{"formula": "Hf3TiIn", "sg": "Imm2", "xc": "N12", "near-Fermi-level density of states (DOS, window half-width ≈ 0.2 eV) [states/eV per atom]": 1.378}
{"formula": "PZT 50/50", "sg": "I4mm", "xc": "r2SCANh", "theoretical band-gap energy [eV]": 3.36}
{"formula": "C8H20Br4N2Pb", "sg": "P21/c", "xc": "r2SCAN+rVV10", "shortest N–H distance [Å]": 1.03, "shortest H–C distance [Å]": 1.09, "shortest H–Br distance [Å]": 2.30, "shortest Pb–Br distance [Å]": 3.00}
{"formula": "CaY3", "sg": "P-6m2", "xc": "r2SCAN meta-GGA", "density [g/cm³]": 3.61}
{"formula": "(01-15)-oriented La4SiO2 surface", "sg": "R-3m", "xc": "r2SCAN+rVV10", "surface energy per unit area [J m-2]": 0.77}
{"formula": "Na2Ni2NpSe4", "sg": "P-1", "xc": "r2SCAN meta-GGA", "magnetic moment [μB per atom]": 0.00}
{"formula": "TiSi2O6", "sg": "C2/c", "case": "silicon-site vacancy (VSi)", "xc": "r2SCAN with HSE06 band edges", "(−/2−) level relative to the valence band maximum [eV]": 3.45, "(−/2−) level's depth below the conduction band minimum [eV]": 1.77, "(2−/3−) level relative to the valence band maximum [eV]": 4.23, "(2−/3−) level's depth below the conduction band minimum [eV]": 0.98, "(3−/4−) level relative to the valence band maximum [eV]": 4.48, "(3−/4−) level's depth below the conduction band minimum [eV]": 0.73}
{"formula": "Rb2HgBr3Cl", "sg": "Immm", "xc": "r2SCAN+rVV10 shifted to the HSE06 gap", "theoretical offset of the absorption onset above the band gap [eV]": 1.05, "energy at which direct absorption first reaches 10 per micrometre [eV]": 3.46, "α at 589 nm (direct transitions only) [per μm]": 0.00, "maximum theoretical PV efficiency for a 0.5-micrometer-thick absorber (direct absorption only) [%]": 2.2}
{"formula": "Ba2VN3", "sg": "Cmce", "case": "carbon-for-nitrogen substitution (C_{N}), site multiplicity 8, Wyckoff letter e, coordinates 0.25 0.28 0.25", "xc": "r2SCAN with HSE06 band edges", "remark": "further charges may be stable", "300 K emission peak width (FWHM) for capture of a CBM electron by the 0 charge state [eV]": 0.41}
{"formula": "C14H14ClN3O2", "sg": "P21", "xc": "HSE06 hybrid DFT", "theoretical direct gap E_g^dir [eV]": 3.77, "theoretical E_g^SOC [eV]": 3.77}
{"formula": "La2ZnPtO6", "sg": "P21/c", "xc": "r2SCAN0+SOC", "theoretical largest eigenvalue gap in the neighborhood of the Fermi level [eV]": 4.440, "theoretical occupied-unoccupied gap [eV]": 4.440}
{"formula": "Ti2Si2MoC5", "sg": "R3m", "case": "neutral carbon-site vacancy (VC) (next to 1 Mo and 3 Si), cell size N_atoms = 40", "xc": "HSE06 hybrid DFT", "near-Fermi-level density of states (DOS, window half-width ≈ 0.4 eV) [states/eV per atom]": 0.174}
{"formula": "cubic boron arsenide", "case": "arsenic–carbon complex (AsB–CAs)", "xc": "HSE06 hybrid DFT", "remark": "As_B–C_As(0) can rearrange into a lower defect; As_B–C_As can rearrange into a lower defect", "defect magnetic moment μ in the q = 0 state [μ_B]": 1}
{"formula": "NaBaZnBi", "sg": "F-43m", "xc": "AM05", "volume [Å3/atom]": 31.7}
{"formula": "beta-zinc molybdate", "case": "yttrium-for-zinc substitution (YZn)", "xc": "the study of a defect in HSE06 (with r2SCAN's lattice and size correction)", "donor ionisation energy E_C − E_D calculated with HSE06 [eV]": 0.31, "deepest defect level from the nearest band edge (HSE06) [eV]": 0.31}
{"formula": "LiCdPS4", "sg": "I-4", "xc": "r2SCAN meta-GGA", "E_hull [meV per atom]": 0.0, "crystal binding energy relative to isolated atoms [eV per atom]": 3.30, "density [g/cm³]": 2.80}
{"formula": "Ca2CuFeO3Se", "sg": "P4/nmm", "xc": "r2SCAN meta-GGA", "hole eff. mass (ab plane) [m_e]": 0.72}
{"formula": "ordered Mg0.5Zn0.5O", "sg": "I-42d", "case": "calculated at 300 K", "xc": "r2SCAN meta-GGA", "lattice thermal conductivity κ_L [W/m·K]": 30, "lattice thermal conductivity κ_pure of isotopically pure material [W/m·K]": 31, "lattice contribution to the thermal conductivity with 100 nm grains [W/m·K]": 14, "lattice thermal diffusivity [mm²/s]": 11, "isochoric volumetric heat capacity [MJ/(m³ K)]": 2.67, "heat-capacity-weighted anharmonic phonon linewidth as a percentage of frequency": 0.83}
{"formula": "YRhAu2", "sg": "I4/mmm", "xc": "DFT (PBEsol)", "intrinsic resistivity at 300 K [uOhm cm]": 13.8}
{"formula": "TiTaW6", "sg": "P4/mmm", "xc": "r2SCAN meta-GGA", "volume [Å3/atom]": 16.0}
{"formula": "PtAu2Zn", "sg": "P4/mmm", "xc": "r2SCAN meta-GGA", "remark": "metallic, and in good metals electrons carry most of the heat", "Wiedemann–Franz estimate of the electron thermal conductivity in PBEsol at 300 K [W/m·K]": 74, "ratio of bulk modulus to shear modulus": 3.25, "P-wave velocity V_P [km s⁻¹]": 3.82, "S-wave velocity V_S [km s⁻¹]": 1.79, "average acoustic velocity [km s⁻¹]": 2.01, "Debye temperature T_D [K]": 238, "theoretical minimum κ_L [W/m·K]": 0.65}
{"formula": "LiMg2HgF8", "sg": "Cmmm", "xc": "r2SCAN meta-GGA", "electron effective mass along the a axis [m_e]": 6.6, "electron effective mass along [001] [m_e]": 9.1}
{"formula": "tetragonal TiAl(001)/orthorhombic Rb2ZnCl4(001) interface", "xc": "r2SCAN+rVV10", "d_min (film–substrate) [Å]": 2.53, "interface dipole barrier [eV]": 2.60}
{"formula": "CaLaAsTe", "sg": "R3m", "xc": "r2SCAN+rVV10", "conduction-band effective mass [m_e]": 0.38}